Calculated properties

RhAs2 in P21/c, holes; r²SCAN with spin–orbit coupling (remark: The undoped crystal's own electrons and holes change the coefficient by 10 μV/K or more up to 10¹⁹ per cm³ at 600 K and up to 10²⁰ at 900 K, and the second set's often at heavier doping and lower temperature too. Those values hang on the gap, and on giving electrons and holes the same relaxation time. r2SCAN usually makes a gap too narrow. HSE06 gives these bands a gap of 0.68 eV); Seebeck coefficient at 300 K (doping 1e+18 per cm³): 492 μV/K; Seebeck coefficient at 300 K (doping 1e+19 per cm³): 304 μV/K; Seebeck coefficient at 300 K (doping 1e+20 per cm³): 162 μV/K; Seebeck coefficient at 300 K (doping 1e+21 per cm³): 52 μV/K
zeolite Li-A(BW) (LiAlSiO$_{4}$·H$_{2}$O), p-type conduction; r²SCAN with spin–orbit coupling (remark: The holes are so heavy that they may hop rather than move in bands, which the calculation assumes); Seebeck coefficient at 300 K (doping 1e+18 per cm³): 766 μV/K; Seebeck coefficient at 300 K (doping 1e+19 per cm³): 568 μV/K; Seebeck coefficient at 300 K (doping 1e+20 per cm³): 370 μV/K; Seebeck coefficient at 300 K (doping 1e+21 per cm³): 172 μV/K
Li3CuO3 in P42/mnm, electrons; HSE06 with spin–orbit coupling; Seebeck coefficient at 300 K (doping 1e+18 per cm³): -629 μV/K; Seebeck coefficient at 300 K (doping 1e+19 per cm³): -431 μV/K; Seebeck coefficient at 300 K (doping 1e+20 per cm³): -240 μV/K; Seebeck coefficient at 300 K (doping 1e+21 per cm³): -89 μV/K
LaZn2PN4 in I-42m, electrons; r²SCAN with spin–orbit coupling; Seebeck coefficient at 300 K (doping 1e+18 per cm³): -353 μV/K; Seebeck coefficient at 300 K (doping 1e+19 per cm³): -169 μV/K; Seebeck coefficient at 300 K (doping 1e+20 per cm³): -49 μV/K
Sb$_{2}$Te$_{2}$S in No. 166, electron carriers; HSE06 with spin–orbit coupling; Seebeck coefficient at 300 K (doping 1e+18 per cm³): -171 μV/K; Seebeck coefficient at 300 K (doping 1e+19 per cm³): -78 μV/K; Seebeck coefficient at 300 K (doping 1e+20 per cm³): -45 μV/K
Bi2MgTe4 in R-3m, holes; HSE06 with spin–orbit coupling; Seebeck coefficient at 300 K (doping 1e+18 per cm³): 283 μV/K; Seebeck coefficient at 300 K (doping 1e+19 per cm³): 151 μV/K; Seebeck coefficient at 300 K (doping 1e+20 per cm³): 79 μV/K; Seebeck coefficient at 300 K (doping 1e+21 per cm³): 44 μV/K
NbScSi$_{2}$O$_{8}$ in No. 119, p-type conduction; HSE06 with spin–orbit coupling; Seebeck coefficient at 300 K (doping 1e+18 per cm³): 634 μV/K; Seebeck coefficient at 300 K (doping 1e+19 per cm³): 436 μV/K; Seebeck coefficient at 300 K (doping 1e+20 per cm³): 242 μV/K; Seebeck coefficient at 300 K (doping 1e+21 per cm³): 91 μV/K
KC$_{3}$O$_{5}$N$_{4}$H in No. 2, p-type conduction; r²SCAN with spin–orbit coupling (remark: The holes are so heavy that they may hop rather than move in bands, which the calculation assumes); Seebeck coefficient at 300 K (doping 1e+18 per cm³): 774 μV/K; Seebeck coefficient at 300 K (doping 1e+19 per cm³): 575 μV/K; Seebeck coefficient at 300 K (doping 1e+20 per cm³): 376 μV/K; Seebeck coefficient at 300 K (doping 1e+21 per cm³): 173 μV/K
TiPb$_{9}$O$_{11}$ in No. 75, electron carriers; r²SCAN with spin–orbit coupling; Seebeck coefficient at 300 K (doping 1e+18 per cm³): -416 μV/K; Seebeck coefficient at 300 K (doping 1e+19 per cm³): -226 μV/K; Seebeck coefficient at 300 K (doping 1e+20 per cm³): -95 μV/K; Seebeck coefficient at 300 K (doping 1e+21 per cm³): -28 μV/K
chalcopyrite SnCdAs$_{2}$, p-type conduction; HSE06 with spin–orbit coupling; Seebeck coefficient at 300 K (doping 1e+18 per cm³): 369 μV/K; Seebeck coefficient at 300 K (doping 1e+19 per cm³): 204 μV/K; Seebeck coefficient at 300 K (doping 1e+20 per cm³): 92 μV/K; Seebeck coefficient at 300 K (doping 1e+21 per cm³): 38 μV/K
Al$_{2}$MgSi$_{2}$ in No. 164, p-type conduction; r²SCAN with spin–orbit coupling (remark: The undoped crystal's own electrons and holes change the coefficient by 10 μV/K or more up to 10²¹ per cm³ at 300 K, up to 10²¹ at 600 K and up to 10²¹ at 900 K, and the second set's often at heavier doping and lower temperature too. Those values, of which some even have their sign reversed, hang on the overlap, and on giving electrons and holes the same relaxation time. r2SCAN can close a real gap. HSE06 gives these bands no gap); Seebeck coefficient at 300 K (doping 1e+18 per cm³): -16 μV/K; Seebeck coefficient at 300 K (doping 1e+19 per cm³): -15 μV/K; Seebeck coefficient at 300 K (doping 1e+20 per cm³): -13 μV/K; Seebeck coefficient at 300 K (doping 1e+21 per cm³): 15 μV/K
AuLaSb$_{2}$ in No. 129, p-type conduction; r²SCAN with spin–orbit coupling (remark: The undoped crystal's own electrons and holes change the coefficient by 10 μV/K or more up to 10²¹ per cm³ at 300 K, up to 10²¹ at 600 K and up to 10²¹ at 900 K, and the second set's often at heavier doping and lower temperature too. Those values, of which some even have their sign reversed, hang on the overlap, and on giving electrons and holes the same relaxation time. r2SCAN can close a real gap. HSE06 gives these bands no gap); Seebeck coefficient at 300 K (doping 1e+21 per cm³): -26 μV/K
RbVO$_{8}$I$_{2}$ in No. 2, p-type conduction; r²SCAN with spin–orbit coupling (remark: The holes are so heavy that they may hop rather than move in bands, which the calculation assumes); Seebeck coefficient at 300 K (doping 1e+18 per cm³): 727 μV/K; Seebeck coefficient at 300 K (doping 1e+19 per cm³): 528 μV/K; Seebeck coefficient at 300 K (doping 1e+20 per cm³): 329 μV/K; Seebeck coefficient at 300 K (doping 1e+21 per cm³): 119 μV/K
MgCaBaAs$_{2}$ in No. 36, p-type conduction; HSE06 with spin–orbit coupling; Seebeck coefficient at 300 K (doping 1e+18 per cm³): 400 μV/K; Seebeck coefficient at 300 K (doping 1e+19 per cm³): 212 μV/K; Seebeck coefficient at 300 K (doping 1e+20 per cm³): 77 μV/K; Seebeck coefficient at 300 K (doping 1e+21 per cm³): 28 μV/K
pyrochlore Sc$_{2}$Ge$_{2}$O$_{7}$, electron carriers; r²SCAN with spin–orbit coupling; Seebeck coefficient at 300 K (doping 1e+18 per cm³): -729 μV/K; Seebeck coefficient at 300 K (doping 1e+19 per cm³): -530 μV/K; Seebeck coefficient at 300 K (doping 1e+20 per cm³): -334 μV/K; Seebeck coefficient at 300 K (doping 1e+21 per cm³): -150 μV/K
AlScCaSiO$_{6}$ in No. 5, p-type conduction; HSE06 with spin–orbit coupling (remark: The holes are so heavy that they may hop rather than move in bands, which the calculation assumes); Seebeck coefficient at 300 K (doping 1e+18 per cm³): 754 μV/K; Seebeck coefficient at 300 K (doping 1e+19 per cm³): 556 μV/K; Seebeck coefficient at 300 K (doping 1e+20 per cm³): 358 μV/K; Seebeck coefficient at 300 K (doping 1e+21 per cm³): 165 μV/K
Zn$_{2}$TeS in No. 115, electron carriers; HSE06 with spin–orbit coupling; Seebeck coefficient at 300 K (doping 1e+18 per cm³): -275 μV/K; Seebeck coefficient at 300 K (doping 1e+19 per cm³): -108 μV/K; Seebeck coefficient at 300 K (doping 1e+20 per cm³): -30 μV/K
ScCuBaSe$_{3}$ in No. 63, electron carriers; r²SCAN with spin–orbit coupling (remark: The undoped crystal's own electrons and holes change the coefficient by 10 μV/K or more up to 10¹⁸ per cm³ at 900 K, and the second set's often at heavier doping and lower temperature too. Those values hang on the gap, and on giving electrons and holes the same relaxation time. r2SCAN usually makes a gap too narrow. HSE06 gives these bands a gap of 1.37 eV); Seebeck coefficient at 300 K (doping 1e+18 per cm³): -464 μV/K; Seebeck coefficient at 300 K (doping 1e+19 per cm³): -270 μV/K; Seebeck coefficient at 300 K (doping 1e+20 per cm³): -105 μV/K; Seebeck coefficient at 300 K (doping 1e+21 per cm³): -31 μV/K
wurtzite CdSe in No. 186, p-type conduction; r²SCAN with spin–orbit coupling (remark: The undoped crystal's own electrons and holes change the coefficient by 10 μV/K or more up to 10¹⁸ per cm³ at 900 K, and the second set's often at heavier doping and lower temperature too. Those values hang on the gap, and on giving electrons and holes the same relaxation time. r2SCAN usually makes a gap too narrow. HSE06 gives these bands a gap of 1.45 eV); Seebeck coefficient at 300 K (doping 1e+18 per cm³): 512 μV/K; Seebeck coefficient at 300 K (doping 1e+19 per cm³): 318 μV/K; Seebeck coefficient at 300 K (doping 1e+20 per cm³): 144 μV/K; Seebeck coefficient at 300 K (doping 1e+21 per cm³): 45 μV/K
In$_{4}$GeS$_{3}$ in No. 139, p-type conduction; HSE06 with spin–orbit coupling; Seebeck coefficient at 300 K (doping 1e+18 per cm³): -2 μV/K; Seebeck coefficient at 300 K (doping 1e+19 per cm³): -2 μV/K; Seebeck coefficient at 300 K (doping 1e+20 per cm³): -3 μV/K; Seebeck coefficient at 300 K (doping 1e+21 per cm³): -4 μV/K
vaterite-type YBO3 in C2/c, electrons; HSE06 with spin–orbit coupling; Seebeck coefficient at 300 K (doping 1e+18 per cm³): -641 μV/K; Seebeck coefficient at 300 K (doping 1e+19 per cm³): -443 μV/K; Seebeck coefficient at 300 K (doping 1e+20 per cm³): -254 μV/K; Seebeck coefficient at 300 K (doping 1e+21 per cm³): -91 μV/K
Nb$_{3}$S$_{5}$ in No. 1, electron carriers; r²SCAN with spin–orbit coupling (remark: The undoped crystal's own electrons and holes change the coefficient by 10 μV/K or more up to 10²⁰ per cm³ at 300 K, up to 10²¹ at 600 K and up to 10²¹ at 900 K, and the second set's often at heavier doping and lower temperature too. Those values, of which some even have their sign reversed, hang on the overlap, and on giving electrons and holes the same relaxation time. r2SCAN can close a real gap. HSE06 gives these bands no gap); Seebeck coefficient at 300 K (doping 1e+18 per cm³): 4 μV/K; Seebeck coefficient at 300 K (doping 1e+19 per cm³): -4 μV/K; Seebeck coefficient at 300 K (doping 1e+20 per cm³): -63 μV/K; Seebeck coefficient at 300 K (doping 1e+21 per cm³): -35 μV/K
Cd$_{4}$MgO$_{5}$ in No. 87, p-type conduction; r²SCAN with spin–orbit coupling (remark: The undoped crystal's own electrons and holes change the coefficient by 10 μV/K or more up to 10¹⁹ per cm³ at 600 K and up to 10²⁰ at 900 K, and the second set's often at heavier doping and lower temperature too. Those values, of which some even have their sign reversed, hang on the gap, and on giving electrons and holes the same relaxation time. r2SCAN usually makes a gap too narrow. HSE06 gives these bands a gap of 1.33 eV); Seebeck coefficient at 300 K (doping 1e+18 per cm³): 737 μV/K; Seebeck coefficient at 300 K (doping 1e+19 per cm³): 539 μV/K; Seebeck coefficient at 300 K (doping 1e+20 per cm³): 343 μV/K; Seebeck coefficient at 300 K (doping 1e+21 per cm³): 160 μV/K
ScLaBa$_{3}$S$_{6}$ in No. 167, electron carriers; r²SCAN with spin–orbit coupling; Seebeck coefficient at 300 K (doping 1e+18 per cm³): -677 μV/K; Seebeck coefficient at 300 K (doping 1e+19 per cm³): -478 μV/K; Seebeck coefficient at 300 K (doping 1e+20 per cm³): -279 μV/K; Seebeck coefficient at 300 K (doping 1e+21 per cm³): -78 μV/K
ZrAsO$_{4}$ in No. 8, electron carriers; HSE06 with spin–orbit coupling; Seebeck coefficient at 300 K (doping 1e+18 per cm³): -605 μV/K; Seebeck coefficient at 300 K (doping 1e+19 per cm³): -408 μV/K; Seebeck coefficient at 300 K (doping 1e+20 per cm³): -221 μV/K; Seebeck coefficient at 300 K (doping 1e+21 per cm³): -82 μV/K
beta-Sr$_{2}$SiO$_{4}$ in No. 14, p-type conduction; HSE06 with spin–orbit coupling; Seebeck coefficient at 300 K (doping 1e+18 per cm³): 695 μV/K; Seebeck coefficient at 300 K (doping 1e+19 per cm³): 497 μV/K; Seebeck coefficient at 300 K (doping 1e+20 per cm³): 303 μV/K; Seebeck coefficient at 300 K (doping 1e+21 per cm³): 132 μV/K
CdBeSe2 in Pna21, holes; r²SCAN with spin–orbit coupling; Seebeck coefficient at 300 K (doping 1e+18 per cm³): 469 μV/K; Seebeck coefficient at 300 K (doping 1e+19 per cm³): 280 μV/K; Seebeck coefficient at 300 K (doping 1e+20 per cm³): 134 μV/K; Seebeck coefficient at 300 K (doping 1e+21 per cm³): 40 μV/K
MgAsS$_{3}$ in No. 12, electron carriers; r²SCAN with spin–orbit coupling; Seebeck coefficient at 300 K (doping 1e+18 per cm³): -573 μV/K; Seebeck coefficient at 300 K (doping 1e+19 per cm³): -375 μV/K; Seebeck coefficient at 300 K (doping 1e+20 per cm³): -184 μV/K; Seebeck coefficient at 300 K (doping 1e+21 per cm³): -52 μV/K
Al$_{2}$CaAs$_{2}$O$_{7}$ in No. 155, electron carriers; r²SCAN with spin–orbit coupling; Seebeck coefficient at 300 K (doping 1e+18 per cm³): -647 μV/K; Seebeck coefficient at 300 K (doping 1e+19 per cm³): -449 μV/K; Seebeck coefficient at 300 K (doping 1e+20 per cm³): -251 μV/K; Seebeck coefficient at 300 K (doping 1e+21 per cm³): -68 μV/K
Ca$_{2}$SrN$_{2}$ in No. 164, electron carriers; HSE06 with spin–orbit coupling; Seebeck coefficient at 300 K (doping 1e+18 per cm³): -325 μV/K; Seebeck coefficient at 300 K (doping 1e+19 per cm³): -145 μV/K; Seebeck coefficient at 300 K (doping 1e+20 per cm³): -49 μV/K; Seebeck coefficient at 300 K (doping 1e+21 per cm³): -61 μV/K
BiSr$_{2}$ in No. 139, p-type conduction; HSE06 with spin–orbit coupling; Seebeck coefficient at 300 K (doping 1e+20 per cm³): 33 μV/K; Seebeck coefficient at 300 K (doping 1e+21 per cm³): 30 μV/K
NdOCl in No. 129, electron carriers; HSE06; Seebeck coefficient at 300 K (doping 1e+18 per cm³): -406 μV/K; Seebeck coefficient at 300 K (doping 1e+19 per cm³): -215 μV/K; Seebeck coefficient at 300 K (doping 1e+20 per cm³): -69 μV/K